At the r²SCAN level, NaLaS2 (R-3m) shows a magnetic moment of 0.00 μB per formula unit. According to r²SCAN, HfTiN2 (P63/mmc) has a net moment m per formula unit of 0.00 μ_B. According to r²SCAN, V2RuGe (F-43m) has a net moment of 1.93 μB/formula unit. According to r²SCAN, WAlCN (Pnnm) has a net moment m per formula unit of 0.00 μ_B. According to r²SCAN, Cr2Mn2Fe2GeSi (P-4m2) has a net moment per formula unit of 5.38 μB. At the PBE level, Fe2MnNi5 (Pmmm) (remark: another spin order may be lower) shows a net moment per formula unit of 12.24 μB. According to r²SCAN, ThAuCd (P-62m) has a net magnetic moment of 0.00 μB/formula unit. According to r²SCAN, In5Zr5Nb4N6 (P3m1) has a net moment per formula unit of 0.00 μB. According to PBE, L21 Rh2CuSn has a total magnetic moment of 0.00 μB per formula unit. At the r²SCAN level, Y3NiGaS7 (P63) shows a net magnetic moment of 0.00 μB/formula unit. At the PBE level, PdFePt3Ni3 (P-4m2) (remark: another spin order may be lower) shows a net magnetic moment of 6.38 μB per formula unit. According to vdW-DF-C09, RhSeSO8 (Cm) (remark: another spin order may be lower) has a magnetic moment of 1.00 μB/formula unit. At the r2SCAN+D4 level, PtIBr (R-3) shows a net moment m per formula unit of 0.00 μ_B. According to rev-vdW-DF2, SrSnF6 (P-31c) has a magnetic moment of 0.00 μB per formula unit. At the PBEsol level, RhCo (Amm2) (remark: another spin order may be lower) shows a magnetic moment of 1.94 μB per formula unit. At the r²SCAN level, GaB2P3O12 (C2) shows a magnetic moment of 0.00 μB/formula unit. At the HSE06 level, Gd6CoTe2 (P-62m) (remark: doubtful) shows a net magnetic moment of 46.30 μB/formula unit. According to r2SCAN+rVV10, Eu2TeBr2 (R-3m) has a magnetic moment of 14.0 μB per formula unit. According to r2SCAN+rVV10, Ir3Te2I5 (P-1) has a magnetic moment of 0.00 μB per formula unit. At the HSE06 level, CoNi5Al2 (I4/mmm) shows a total spin moment of 4.08 μB/formula unit. At the BLYP level, CrCoSe2 (P-31m) (remark: another spin order may be lower) shows a magnetic moment of 4.70 μB/formula unit. At the r²SCAN level, Ti3VO8 (Immm) (remark: another spin order may be lower) shows a total spin moment of 1.00 μB/formula unit. According to r2SCAN+rVV10, CsYO2 (P63/mmc) has a magnetic moment per formula unit of 0.00 μB. At the r²SCAN level, CsVF3 (R-3m) shows a total spin moment per formula unit of 0.00 μB. According to r²SCAN, Cr2Ru3Al (P4/mmm) (remark: another spin order may be lower) has a net moment of 3.37 μB/formula unit. According to r²SCAN, VMnSi (P-62m) has a total spin moment per formula unit of 0.00 μB. At the PBE level, CaRh2As2 (I4/mmm) shows a magnetic moment per formula unit of 0.00 μB. According to HSE06, La2TiO5 (Cmcm) has a net magnetic moment of 0.00 μB per formula unit. According to PBE, SrOs2P2 (I4/mmm) has a net moment m per formula unit of 0.00 μ_B. According to r2SCAN+rVV10, AgTa3V2O13 (C2) has a magnetic moment per formula unit of 0.00 μB. According to PBEsol+U, EuSiN2 (P3m1) (remark: another spin order may be lower) has a magnetic moment of 6.99 μB/formula unit. At the r²SCAN level, W7Cr (R-3m) shows a net magnetic moment of 0.00 μB per formula unit.